DFT-r2SCAN gives Ag6Au2Ga (space group C2/m) an electrons per atom (filled shells, Ga 4p) of 2.5 and a band centre from the Fermi level (filled shells, Ga 4p) of -4.03 eV. r²SCAN+rVV10 predicts that CeSe6Tl3Y2 (space group C2/m) has a distance to the next valence band of its spin of 0.48 eV and a distance to the valence top of the other spin of 0.43 eV. DFT-r2SCAN predicts that BaLa2MnS5 (space group I4/mcm) has an electron density of states mass of 0.62 m_e, an effective density of conduction states at 300 K of 1.2e+19 per cm³, a distance to the next conduction band of its spin of 0.33 eV, a hole mass of 2.6 m_e, a hole density of states mass of 6.6 m_e and an effective density of valence states at 300 K of 4.3e+20 per cm³. r²SCAN with spin–orbit coupling gives BeK2Se4V (space group Fddd) an orbital moments (spins along a, V) of -0.030 μB, an orbital moments (spins along a, Se) of 0.002 μB and an orbital moments (spins along c, V) of -0.015 μB. r²SCAN+rVV10 predicts that KNa2Mg2H7 (space group I4/mmm) has an energy above hull of 14 meV/atom, a cohesive energy of 2.26 eV/atom and a density of 1.57 g/cm³. r²SCAN with HSE06 band edges gives Ge(111) with a V3Ir overlayer (remark: this method failed its lab check) an electron barrier of 0.59 eV and a hole barrier of 0.07 eV. PBE0 gives the P_Si–P_Si pair in zircon-type ZrSiO4 a transition level above valence band (+2/0) of 5.76 eV and a transition level above valence band (0/-2) of 6.21 eV. DFT-HSE06 gives CsSe2Y (space group R-3m) a calculated least direct gap of 3.43 eV and a calculated band gap with spin-orbit coupling of 2.48 eV. r²SCAN+rVV10 shifted to the HSE06 gap gives Cl6PbRbTb (space group P-31c) (remark: 4f levels left out) an onset of direct absorption at 1 per μm of 5.75 eV, a calculated onset above band gap of 0.14 eV, an onset of direct absorption at 10 per μm of 5.75 eV, a direct absorption at 589 nm of 0.00 per μm and an efficiency of an ideal solar cell 0.5 μm thick by direct absorption of 0.0 %. DFT-r2SCAN predicts that C5V6 (space group C2/m) (lattice parameters set to Nb6C5 values) has a mean distance to the nearest neighbour of 1.999 Å and a mean distance from the V site to its 5 nearest neighbours of 2.197 Å. DFT-r2SCAN predicts that ScSn2Y3 (space group Ibam) has a plasma frequency of 1.80 eV, a rms Fermi velocity of 2.36 ×10⁵ m/s, a resistivity times mean free path of 38.7 ×10⁻¹⁶ Ω m², a lowest plasma frequency of 1.70 eV, a highest plasma frequency of 1.92 eV and a resistivity times mean free path along best axis of 34.3 ×10⁻¹⁶ Ω m². r²SCAN+rVV10 predicts that F4N2Sn (space group P-1) has a bulk modulus of 19 GPa. PET-OMat-S (machine-learned potential) predicts that Y6Co4NiPd (space group I4/mmm) (-1.2% uniaxial strain along [100]) has a volume of 19.3 Å³/atom. DFT-r2SCAN predicts that AlFe6Ti (space group P4/mmm) has a resistivity times mean free path along worst axis of 24.4 ×10⁻¹⁶ Ω m² and a spin polarisation of current of 21 %. DFT-HSE06 predicts that Sr4TlZn (space group P4/mmm) has a bulk modulus of 18 GPa. r²SCAN with HSE06 band edges gives O vacancy in Ba2ZnGe2O7 (space group P-421m) (site 4e at 0.36 0.86 0.73, in the growth that favours it most) (remark: further charges may be stable) a formation energy with Fermi level in mid gap of 0.47 eV. r²SCAN+U shifted to the HSE06 gap predicts that Mn2O14Pr3Sb3 (space group R-3m) (remark: 4f levels left out) has a calculated onset above band gap of 0.95 eV, an onset of direct absorption at 10 per μm of 5.00 eV, a direct absorption at 589 nm of 0.00 per μm and an efficiency of an ideal solar cell 0.5 μm thick by direct absorption of 3.6 %. DFT-PBEsol gives NbRu2Ti3 (space group P4/mmm) a bulk modulus of 194 GPa. DFT-r2SCAN gives CuIrPt2 (space group R-3m) a states at the Fermi level of 0.99 per eV per atom. DFT-r2SCAN predicts that the (100) surface of LaPdGa6 (space group P4/mmm) (ending in LaPdGa2 over 4 Ga) has a work function of 3.84 eV. DFT-PBEsol gives Ag3SSe3Ta (space group R3m) a lowest optical phonon at the zone centre (negative if imaginary) of 42.29 cm⁻¹, a mean electronic relative permittivity of 5.612, a mean lattice thermal conductivity at 300 K of 2.995 W/(m K), a lattice thermal conductivity across the c axis at 300 K of 2.761 W/(m K), a lattice thermal conductivity along the c axis at 300 K of 3.462 W/(m K) and a mean lattice thermal conductivity at 300 K with a single isotope of each element of 3.015 W/(m K). SevenNet-0 (machine-learned potential) predicts that Al2As2InN (space group Cm) (remark: doubtful: it relaxed to a cell whose proportions differ from the given one's by over 8%) has a lowest optical phonon at the zone centre (negative if imaginary) of 52.71 cm⁻¹. PBEsol+D3(BJ) gives HgSeTe2Zn2 (space group Imm2) a hole mass (harmonic mean over directions) of 0.082 m_e. DFT-r2SCAN predicts that Co3Nb2Zn (space group P63/mmc) has a quadrupole coupling size (Co) of 14.6 MHz, a highest NQR line (Co) of 3.03 MHz, a field gradient Vzz (Zn) of -2.31 ×10²¹ V/m², a field gradient's asymmetry (Zn) of 0.00, a quadrupole coupling size (Zn) of 6.81 MHz and a highest NQR line (Zn) of 2.04 MHz. DFT-r2SCAN gives La2Pt7 (space group R-3m) a reflectance (450 nm) of 56 %, a reflectance (550 nm) of 60 %, a reflectance (633 nm) of 62 % and a reflectance (650 nm) of 62 %. r²SCAN with HSE06 band edges predicts that Bi_i in BiO4Sc (space group Cmmm) (equilibrated with the crystal's decomposition phases) has a formation energy with Fermi level at valence band top (charge +4) of -1.45 eV, a formation energy with Fermi level at valence band top (charge +3) of -0.58 eV, a formation energy with Fermi level at valence band top (charge +2) of 1.05 eV, a formation energy with Fermi level at valence band top (charge +1) of 2.75 eV, a formation energy with Fermi level at valence band top (charge 0) of 4.49 eV and a formation energy with Fermi level at valence band top (charge -1) of 7.01 eV. DFT-r2SCAN predicts that NiP2V (space group Pnma) has a states at the Fermi level of 0.32 per eV per atom. r²SCANh predicts that Bi8Ga14O36RuTi (space group P1) has a calculated band gap with spin-orbit coupling of 1.34 eV, a density of 7.16 g/cm³ and an energy above competing phases of 22 meV/atom. SevenNet-l3i5 (machine-learned potential) predicts that CN3Nb2Ta2 (space group Pm) has a lowest optical phonon at the zone centre (negative if imaginary) of 135.1 cm⁻¹. r²SCAN with HSE06 band edges predicts that Li_Zn in C2CaO6Zn (space group R-3) (in the growth limit that most favours this defect) (remark: further charges may be stable) has a formation energy with Fermi level in mid gap of -0.46 eV. DFT-r2SCAN gives CoPTa2 (space group P21/m) a field gradient Vzz (Co) of -3.53 ×10²¹ V/m², a field gradient's asymmetry (Co) of 0.83, a quadrupole coupling size (Co) of 35.8 MHz, a highest NQR line (Co) of 7.11 MHz, a field gradient Vzz (P) of -0.90 ×10²¹ V/m² and a field gradient's asymmetry (P) of 0.42. DFT-r2SCAN gives BCsNa2O11P2Y2 (space group Cmcm) an electron mass (along a) of 0.44 m_e, an electron mass (along b) of 0.52 m_e and an electron mass (along c) of 0.56 m_e.